crystal & space group & method & result \\
\hline
monoclinic GdNpO$_{5}$ & C2/c & DFT (r2SCAN) & E(next same-spin CB) − E(lowest CB) 0.00 eV; hole effective mass m$_{h}$* 1.6 m_e; effective hole mass for density of states calculations 3.4 m_e; VB effective density of states at 300 K 1.6e+20 cm⁻³; energy offset ΔE to the next same-spin valence band 0.08 eV \\
orthorhombic CsPaPuO$_{6}$ & Imma & DFT (r2SCAN) & E(next same-spin CB) − E(lowest CB) 0.04 eV; hole effective mass m$_{h}$* 12 m_e \\